Computed values

Q: What does r2SCAN give for RbLaS2O8 [P2/c]?
A: The conventional cell volume is 383.0 Å³, the number of atoms in the cell is 24 and the volume per atom is 15.96 Å³.

Q: What does PET-OMat-S (machine-learned potential) give for Sn2Co4YGe4 [I-42m]?
A: The unit cell volume is 366.8 Å³ and the number of atoms in the cell is 22.

Task: estimate the rev-vdW-DF2 result for 2H-tungsten ditelluride [P6_3/mmc].
Answer: volume of the unit cell (6 atoms) 154.0 Å³ and volume per atom 25.67 Å³

Task: estimate the r2SCAN result for Cd4As2Se [P-6m2].
Answer: unit cell volume 206.9 Å³ and number of atoms in the cell 7

Task: estimate the PBEsol result for Zr3Sr2BaO9 [P4/mmm].
Answer: unit cell volume (Z = 1) 214.4 Å³

Q: What does PBEsol give for TiSiO4 [P-3m1]?
A: The unit cell volume is 242.4 Å³ and the number of formula units Z is 2.

Task: estimate the PBE0 result for orthorhombic silicon disulfide [Ibam].
Answer: cell volume 382.8 Å³ and number of formula units Z 4

Task: estimate the MACE-MPA-0 (machine-learned potential) result for TaW3 [Immm].
Answer: volume of the conventional unit cell 132.0 Å³ and number of formula units Z 2

Task: estimate the r2SCAN result for Mn3Pd12Si [P4/mmm].
Answer: volume of the conventional unit cell (Z = 1) 234.7 Å³

Task: estimate the r2SCAN result for Au6Cu2Mn [C2/m].
Answer: volume of the conventional unit cell (Z = 2) 288.9 Å³

Q: What does r²SCAN+U give for ScMnMgO4 [Imma]?
A: The unit cell volume (28 atoms) is 319.5 Å³.

Q: What does LDA give for SnZnLi2S4 [I-42m]?
A: The conventional cell volume (Z = 2) is 320.6 Å³.

Task: estimate the PBEsol result for InWTi2 [P4/mmm].
Answer: unit cell volume (Z = 1) 67.94 Å³

Task: estimate the r2SCAN result for Y3PS3 [R3c].
Answer: unit cell volume (hexagonal axes, 42 atoms) 884.1 Å³ and volume per atom 21.05 Å³

Q: What does PBE+D3(BJ) give for AgYSeTe [R3m]?
A: The cell volume V (hexagonal axes) is 306.2 Å³, the number of atoms in the cell is 12 and the volume per atom is 25.51 Å³.

Q: What does PET-MAD-S 1.6 (machine-learned potential) give for Al2S3 [Cm]?
A: The conventional cell volume (10 atoms) is 218.5 Å³.